Simulation summary

Within rev-vdW-DF2, Y2TaNbSi2 in P-4m2 is found to have a cell volume (6 atoms) of 122.6 Å³.
CrCu5 in Cm was studied in HSE06, where its conventional cell volume (12 atoms) equals 152.6 Å³.